compound & space group & theory & remark & frequency of the highest optical mode at Γ with LO–TO splitting [cm-1] \\
\hline
wolframite WNiO4 & - & DFT (r2SCAN) & with HSE06's ε∞ & 897 \\
hcp Mg & P63/mmc & r2SCAN+D3 & the same as without the splitting, since it has no polar mode & 275 \\